{"formula": "HfAuAl", "sg": "F4̄3m", "xc": "DFT-PBEsol", "lowest optical phonon at the zone centre (negative if imaginary) [cm⁻¹]": 163.2, "mean linear thermal expansion coefficient at 300 K [10⁻⁶/K]": 7.264, "mean Grüneisen parameter at 300 K": 1.530, "heat capacity at constant pressure at 300 K [J/(mol K)]": 70.71, "entropy at 298.15 K [J/(mol K)]": 100.50, "birefringence (extraordinary less ordinary index)": 0.000}
{"formula": "La₂Zn₃GaAl₄", "sg": "P4̄m2", "xc": "DFT (r2SCAN)", "energy above hull [meV/atom]": 12, "cohesive energy [eV/atom]": 3.45, "states at Fermi level [per eV per atom]": 0.25, "unenhanced Sommerfeld coefficient [mJ/(mol K²)]": 5.8, "density [g/cm³]": 5.42}
{"formula": "LaPaN₂Te", "sg": "I4mm", "xc": "DFT (r2SCAN)", "vibrational entropy (50 K) [J/(mol K)]": 19.5, "vibrational entropy (100 K) [J/(mol K)]": 54.5, "vibrational entropy (200 K) [J/(mol K)]": 109.0, "vibrational entropy (298 K) [J/(mol K)]": 149.0, "vibrational entropy (600 K) [J/(mol K)]": 228.5, "vibrational entropy (1000 K) [J/(mol K)]": 290.5}
{"formula": "MnRhGa2", "sg": "P4/mmm", "xc": "DFT (r2SCAN)", "energy above hull [meV/atom]": 73, "cohesive energy [eV/atom]": 4.01, "states at Fermi level [per eV per atom]": 0.45, "unenhanced Sommerfeld coefficient [mJ/(mol K²)]": 4.24, "density [g/cm³]": 8.85}
{"formula": "Sc₂CoCuSn₂", "sg": "P4̄m2", "xc": "r2SCAN, harmonic, at constant volume", "harmonic heat capacity at 298 K by r2SCAN [J/(mol K)]": 141.6}
{"formula": "ScCu₂Ag", "sg": "Fm3̄m", "xc": "DFT (r2SCAN)", "energy above hull [meV/atom]": 108, "cohesive energy [eV/atom]": 3.81, "states at Fermi level [per eV per atom]": 0.60, "unenhanced Sommerfeld coefficient [mJ/(mol K²)]": 5.64, "density [g/cm³]": 7.59}
{"formula": "CoPt₂", "sg": "I4/mmm", "xc": "PBEsol+DMFT", "electronic heat capacity coefficient γ [mJ/(mol K²)]": 51.42}
{"formula": "Cu3Ni", "sg": "Pm-3m", "xc": "DFT-PBEsol", "lowest optical phonon at the zone centre (negative if imaginary) [cm⁻¹]": 188.4, "mean linear thermal expansion coefficient at 300 K [10⁻⁶/K]": 12.51, "mean Grüneisen parameter at 300 K": 1.982, "heat capacity at constant pressure at 300 K [J/(mol K)]": 96.28, "entropy at 298.15 K [J/(mol K)]": 118.16}
{"formula": "Hf2ZnN", "sg": "P63/mmc", "xc": "r2SCAN, harmonic", "ratio of the lowest phonon gap's upper edge to its lower (1 if there is no gap) by r2SCAN": 2.06, "zero-point energy by r2SCAN [meV per atom]": 41.9, "vibrational entropy at 298 K by r2SCAN [J/(mol K)]": 124.0, "harmonic heat capacity per volume at 298 K by r2SCAN [MJ/(m³·K)]": 2.341}
{"formula": "Ca₂ZnSi", "sg": "P2₁/m", "xc": "DFT (r2SCAN)", "energy above hull [meV/atom]": 27, "cohesive energy [eV/atom]": 3.03, "states at Fermi level [per eV per atom]": 0.12, "unenhanced Sommerfeld coefficient [mJ/(mol K²)]": 1.12, "density [g/cm³]": 2.92}
{"formula": "Zr6FeGa2", "sg": "P-62m", "xc": "DFT (r2SCAN)", "isochoric heat capacity (50 K) [J/(mol K)]": 74.7, "isochoric heat capacity (100 K) [J/(mol K)]": 158.4, "isochoric heat capacity (200 K) [J/(mol K)]": 204.3, "isochoric heat capacity (298 K) [J/(mol K)]": 215.1, "isochoric heat capacity (600 K) [J/(mol K)]": 222.3, "isochoric heat capacity (1000 K) [J/(mol K)]": 223.2}
{"formula": "SrY2Rh9", "sg": "R-3m", "xc": "DFT (r2SCAN)", "energy above hull [meV/atom]": 0.0, "cohesive energy [eV/atom]": 5.39, "states at Fermi level [per eV per atom]": 0.97, "unenhanced Sommerfeld coefficient [mJ/(mol K²)]": 27.4, "density [g/cm³]": 9.47}